Computed values

| crystal | symmetry | functional | effective hole mass parallel to the ab plane [mₑ] | c-axis hole mass mh,c [mₑ] |
|---|---|---|---|---|
| magnesium gallium selenide | P-42m | r2SCAN+rVV10 | 0.80 | 2.6 |